Compound	Space group	Case	Theory	Remark	Result
AlAsO4	Cmmm, orthorhombic	-	BLYP	-	m_h* (harmonic average over directions) 1.313 m_e
ScZr4Se8	R-3m	neutral Se vacancy (3-fold site), 26-atom cell	EV93	-	density of states within about 0.4 eV of the Fermi energy 0.540 states/eV per atom
Cs3RbCl4	Cmmm	-	r2SCAN+rVV10	-	Cs root mean square displacement (1D RMSD) at 298 K 0.180 angstrom; Rb root mean square displacement (1D RMSD) at 298 K 0.179 angstrom; Cl root mean square displacement (1D RMSD) at 298 K 0.187 angstrom
chalcopyrite magnesium germanium phosphide (001) deposited on monoclinic V2Se9 (110)	-	-	r2SCAN+rVV10	-	interface separation energy 1.20 J/m²; shortest interatomic distance across the interface 2.27 angstrom; interface dipole barrier -0.458 eV
Pd2In2O7	Fd-3m	at 300 K	DFT (r2SCAN)	-	50% thermal conductivity accumulation frequency 55 cm^-1; 90% thermal conductivity accumulation frequency 167 cm^-1
NaPrO2	I41/amd, tetragonal	at 600 K	DFT (r2SCAN)	-	κ_L along a 2.9 W/(m·K); b-direction phonon thermal conductivity k_ph 2.9 W/(m·K); κ_ph ∥ c 2.8 W/(m·K)
RuPtNi2Al4(110) surface	P4mm, tetragonal	8.5 Å film	r2SCAN+rVV10	-	surface energy per unit area 1.94 J/m²
Sr3NiPd5	P-3m1, trigonal	-	DFT (r2SCAN)	-	ΔH_f -0.54 eV atom⁻¹
Mg3Fe3(PO4)4	P1	-	r2SCAN+U and HSE06	signs depend on the cell's orientation	piezo coefficient d11 -0.2 pC/N; piezo coefficient d12 0.0 pC/N; piezo coefficient d13 0.4 pC/N; piezo coefficient d14 0.3 pC/N; piezo coefficient d15 -0.2 pC/N; piezo coefficient d16 0.3 pC/N
SrThBr6	Pmma, orthorhombic	holes in the valence band	r2SCAN with spin–orbit coupling	-	S at carrier concentration 1e+18 cm⁻³ and T = 600 K 669 uV/K; S at carrier concentration 1e+19 cm⁻³ and T = 600 K 471 uV/K; S at carrier concentration 1e+20 cm⁻³ and T = 600 K 278 uV/K; S at carrier concentration 1e+21 cm⁻³ and T = 600 K 112 uV/K
CrPd3Pt4	I4/mmm	-	DFT (r2SCAN)	-	average imaginary part of the interband relative permittivity (800–2500 nm) 68
Hf2ZrTe3S2Se	Cm, monoclinic	-	HSE06+D3(BJ)	-	ΔH_f -1.36 eV atom⁻¹